Calculated properties

r2SCAN+rVV10 predicts that monoclinic AgCu₂SbO₄ (P2/c, no. 13) has a theoretical density of 6.99 g/cm^3, a signed distance to the hull of all other phases (positive above) of 121 meV per atom and a crystal binding energy relative to isolated atoms of 4.08 eV atom⁻¹.
r2SCAN+rVV10 with HSE06 band edges gives S_{Cd} in cubic ordered Mg₀.₂₅Cd₀.₇₅S (P-43m, no. 215) a charge-state transition level (+/2+) referenced to the VBM of 0.24 eV, a charge-state transition level (+/2+) under the CBM of 2.45 eV, a charge-state transition level (0/+) referenced to the VBM of 0.93 eV, a charge-state transition level (0/+) under the CBM of 1.77 eV, a charge-state transition level (-/0) referenced to the VBM of 1.81 eV and a charge-state transition level (-/0) under the CBM of 0.88 eV.
r2SCAN with HSE06 band edges gives Znᵢ in orthorhombic Ca₂ZnO₃ (Cmc2₁, no. 36) (remark: further charges may be stable) a zero-phonon line (ZPL) for hole capture at q = +1 of 2.82 eV, a Franck-Condon shift dFC for capture of a hole by a center of charge +1 of 1.39 eV, a mean phonon energy ħω for hole capture at q = +1 of 48 meV, a classical activation energy for non-radiative capture of a hole by the defect with charge +1 of 0.37 eV, an emission maximum assuming radiative hole capture by a center of charge +1 of 1.43 eV and a spectral width of the emission at room temperature (h⁺ capture, initial q = +1) of 0.71 eV.
DFT (r2SCAN) predicts that monoclinic Sr₂ScIrO₆ (C2/m, no. 12) has a net magnetic moment μ of 0.20 Bohr magnetons per atom.